Calculated properties

Q: What does r2SCAN+rVV10 and r2SCAN give for CsCl-type barium selenide?
A: The differential Raman cross section per unit volume of the strongest line is 0 ×10⁻⁹ per cm per sr, the Raman efficiency (total) is 0 ×10⁻⁹ per cm per sr and the average high-frequency dielectric constant ε_∞ is 6.16.
Measurements on BaSe (rock-salt, Fm-3m) find an electronic permittivity of 4.97.

Q: What does DFT-r2SCAN give for Cu7Al (space group Fm-3m)?
A: The differential Raman cross section per unit volume of the strongest line is 0 ×10⁻⁹ per cm per sr and the Raman efficiency (total) is 0 ×10⁻⁹ per cm per sr.